DFT results

At the r2SCAN meta-GGA level, spinel CdRh2O4 shows a strongest infrared line of 519 cm-1, a strongest infrared line's intensity of 2810 km/mol, a total infrared intensity of 3458 km/mol and a highest polar longitudinal frequency of 622 cm-1.

According to r2SCAN+U and HSE06, alpha-cobalt pyrophosphate has a strongest infrared line of 1044 cm-1, a strongest infrared line's intensity of 1571 km/mol, a total infrared intensity of 8351 km/mol and a highest polar longitudinal frequency of 1242 cm-1.

At the r2SCAN and HSE06 level, La4MnOSe6 (space group P6_3mc) shows a strongest infrared line of 339 cm-1, a strongest infrared line's intensity of 1415 km/mol, a total infrared intensity of 5908 km/mol and a highest polar longitudinal frequency of 369 cm-1.

According to r2SCAN+rVV10 and r2SCAN, InGaS3 (space group Cmc2_1) has a strongest infrared line of 256 cm-1, a strongest infrared line's intensity of 373 km/mol, a total infrared intensity of 1760 km/mol and a highest polar longitudinal frequency of 419 cm-1.

According to r2SCAN and HSE06, KGdW2O8 (space group C2/c) has a strongest infrared line of 603 cm-1, a strongest infrared line's intensity of 1935 km/mol, a total infrared intensity of 11392 km/mol and a highest polar longitudinal frequency of 945 cm-1.

According to r2SCAN+rVV10 and r2SCAN, Cs2NaTbCl6 (space group Fm-3m) has a strongest infrared line of 262 cm-1, a strongest infrared line's intensity of 808 km/mol, a total infrared intensity of 1325 km/mol and a highest polar longitudinal frequency of 297 cm-1.

According to r2SCAN+U and HSE06, NiVF6 (space group P-1) has a strongest infrared line of 572 cm-1, a strongest infrared line's intensity of 999 km/mol, a total infrared intensity of 3529 km/mol and a highest polar longitudinal frequency of 738 cm-1.

At the r2SCAN meta-GGA level, Ga4Al2O9 (space group P-3c1) shows a strongest infrared line of 523 cm-1, a strongest infrared line's intensity of 4214 km/mol, a total infrared intensity of 11399 km/mol and a highest polar longitudinal frequency of 780 cm-1.

At the r2SCAN and HSE06 level, PdZrF6 (space group R-3) shows a strongest infrared line of 468 cm-1, a strongest infrared line's intensity of 1677 km/mol, a total infrared intensity of 3281 km/mol and a highest polar longitudinal frequency of 639 cm-1.

According to r2SCAN meta-GGA, Na3POS3 (space group Cmc21) has a strongest infrared line of 576 cm-1, a strongest infrared line's intensity of 660 km/mol, a total infrared intensity of 2618 km/mol and a highest polar longitudinal frequency of 1058 cm-1.

According to r2SCAN+U and HSE06, chrysoberyl-type beryllium chromite has a strongest infrared line of 674 cm-1, a strongest infrared line's intensity of 821 km/mol, a total infrared intensity of 5387 km/mol and a highest polar longitudinal frequency of 1013 cm-1.

At the r2SCAN+U and HSE06 level, ScTi2O5 (space group Cc) shows a strongest infrared line of 292 cm-1, a strongest infrared line's intensity of 1419 km/mol, a total infrared intensity of 10822 km/mol and a highest polar longitudinal frequency of 796 cm-1.

At the r2SCAN meta-GGA level, Ga7AlAs8 (space group F-43m) shows a strongest infrared line of 262 cm-1, a strongest infrared line's intensity of 2369 km/mol, a total infrared intensity of 3273 km/mol and a highest polar longitudinal frequency of 366 cm-1.

At the r2SCAN+rVV10 and r2SCAN level, Si2TeSe3 (space group Cm) shows a strongest infrared line of 365 cm-1, a strongest infrared line's intensity of 1442 km/mol, a total infrared intensity of 1810 km/mol and a highest polar longitudinal frequency of 481 cm-1.

According to r2SCAN meta-GGA, calciborite (calcium metaborate) (space group Pccn) has a strongest infrared line of 777 cm-1, a strongest infrared line's intensity of 1012 km/mol, a total infrared intensity of 5970 km/mol and a highest polar longitudinal frequency of 1454 cm-1.

According to r2SCAN meta-GGA, Sn3(PO4)2 (space group P21/c) has a strongest infrared line of 1009 cm-1, a strongest infrared line's intensity of 1399 km/mol, a total infrared intensity of 10590 km/mol and a highest polar longitudinal frequency of 1154 cm-1.

At the r2SCAN+U+rVV10 and HSE06 level, CrSbF10 (space group P21/c) shows a strongest infrared line of 533 cm-1, a strongest infrared line's intensity of 352 km/mol, a total infrared intensity of 2814 km/mol and a highest polar longitudinal frequency of 862 cm-1.

At the r2SCAN meta-GGA level, CrB2O6 (space group Ibam) shows a strongest infrared line of 373 cm-1, a strongest infrared line's intensity of 2805 km/mol, a total infrared intensity of 13197 km/mol and a highest polar longitudinal frequency of 1353 cm-1.

At the r2SCAN and HSE06 level, InRuO4 (space group P2/c) shows a strongest infrared line of 596 cm-1, a strongest infrared line's intensity of 1676 km/mol, a total infrared intensity of 7651 km/mol and a highest polar longitudinal frequency of 766 cm-1.

According to r2SCAN and HSE06, SrCuV2O7 (space group Pnma) has a strongest infrared line of 763 cm-1, a strongest infrared line's intensity of 3001 km/mol, a total infrared intensity of 8600 km/mol and a highest polar longitudinal frequency of 1057 cm-1.

At the r2SCAN meta-GGA level, Y2O2(SeO4) (space group I4_1/acd) shows a strongest infrared line of 362 cm-1, a strongest infrared line's intensity of 1370 km/mol, a total infrared intensity of 6008 km/mol and a highest polar longitudinal frequency of 923 cm-1.

At the r2SCAN+U+rVV10 and HSE06 level, FeCl2·2H2O (space group C2/m) shows a strongest infrared line of 3554 cm-1, a strongest infrared line's intensity of 3489 km/mol, a total infrared intensity of 7534 km/mol and a highest polar longitudinal frequency of 3629 cm-1.

At the r2SCAN and HSE06 level, CaLa2Cu2O6 (space group I4/mmm) shows a strongest infrared line of 251 cm-1, a strongest infrared line's intensity of 2313 km/mol, a total infrared intensity of 8124 km/mol and a highest polar longitudinal frequency of 716 cm-1.

According to r2SCAN+rVV10 and r2SCAN, BaGa2Te2S2 (space group Cccm) has a strongest infrared line of 274 cm-1, a strongest infrared line's intensity of 824 km/mol, a total infrared intensity of 1908 km/mol and a highest polar longitudinal frequency of 352 cm-1.

At the r2SCAN meta-GGA level, Y3O4Cl (space group Cmcm) shows a strongest infrared line of 390 cm-1, a strongest infrared line's intensity of 1689 km/mol, a total infrared intensity of 5895 km/mol and a highest polar longitudinal frequency of 647 cm-1.

According to r2SCAN meta-GGA, Fe3Al2Si3 (space group P-1) has a strongest infrared line of 353 cm-1, a strongest infrared line's intensity of 1596 km/mol, a total infrared intensity of 11225 km/mol and a highest polar longitudinal frequency of 522 cm-1.

At the r2SCAN+rVV10 and r2SCAN level, RbYbI3 (space group Pnma) shows a strongest infrared line of 97 cm-1, a strongest infrared line's intensity of 67.3 km/mol, a total infrared intensity of 233 km/mol and a highest polar longitudinal frequency of 131 cm-1.

At the r2SCAN meta-GGA level, La4Si2O7S3 (space group I41/amd) shows a strongest infrared line of 953 cm-1, a strongest infrared line's intensity of 2444 km/mol, a total infrared intensity of 12905 km/mol and a highest polar longitudinal frequency of 1020 cm-1.

At the r2SCAN+U and HSE06 level, MnSeO3 (manganese selenite) (space group P2_1/c) shows a strongest infrared line of 650 cm-1, a strongest infrared line's intensity of 515 km/mol, a total infrared intensity of 2666 km/mol and a highest polar longitudinal frequency of 851 cm-1.

According to r2SCAN and HSE06, NaCu(IO3)3 (space group P-1) has a strongest infrared line of 718 cm-1, a strongest infrared line's intensity of 1225 km/mol, a total infrared intensity of 7454 km/mol and a highest polar longitudinal frequency of 848 cm-1.

According to r2SCAN meta-GGA, InPO4 (indium phosphate) (space group Pnma) has a strongest infrared line of 932 cm-1, a strongest infrared line's intensity of 1017 km/mol, a total infrared intensity of 4473 km/mol and a highest polar longitudinal frequency of 1193 cm-1.

At the r2SCAN meta-GGA level, Ag2ZnSiS4 (space group Pc) shows a strongest infrared line of 502 cm-1, a strongest infrared line's intensity of 601 km/mol, a total infrared intensity of 2546 km/mol and a highest polar longitudinal frequency of 534 cm-1.